Simulation summary

tetragonal CdIn2Se4 (cadmium indium selenide) in No. 121, evaluated at temperature T = 300 K; r²SCAN+rVV10; frequency below which phonons contribute 50% of κ_L in 100 nm grains 41 cm^-1; frequency below which phonons contribute 90% of κ_L in 100 nm grains 71 cm^-1